Computed values

At the r²SCAN level, NPt2Zr4 (No. 227) shows a C_V,m at 50 K of 49.7 J/(mol K), a C_V,m at 100 K of 105.0 J/(mol K), a C_V,m at 200 K of 146.3 J/(mol K), a C_V,m at 298 K of 160.3 J/(mol K), a C_V,m at 600 K of 170.8 J/(mol K) and a C_V,m at 1000 K of 172.9 J/(mol K).
At the r²SCAN level, Ba3Ir2O9Zr (No. 194) shows a C_V,m at 50 K of 66 J/(mol K), a C_V,m at 100 K of 150 J/(mol K), a C_V,m at 200 K of 252 J/(mol K), a C_V,m at 298 K of 303 J/(mol K), a C_V,m at 600 K of 352 J/(mol K) and a C_V,m at 1000 K of 366 J/(mol K).
According to r2SCAN+U, Sr4CoNbO8 (Cmmm) has a C_V,m at 50 K of 46 J/(mol K), a C_V,m at 100 K of 129 J/(mol K), a C_V,m at 200 K of 232 J/(mol K), a C_V,m at 298 K of 281 J/(mol K), a C_V,m at 600 K of 328 J/(mol K) and a C_V,m at 1000 K of 342 J/(mol K).
According to r²SCAN, LaPtAlO6 (P312) has a C_V,m at 50 K of 30.6 J/(mol K), a C_V,m at 100 K of 69.3 J/(mol K), a C_V,m at 200 K of 132.3 J/(mol K), a C_V,m at 298 K of 169.2 J/(mol K), a C_V,m at 600 K of 207.9 J/(mol K) and a C_V,m at 1000 K of 217.8 J/(mol K).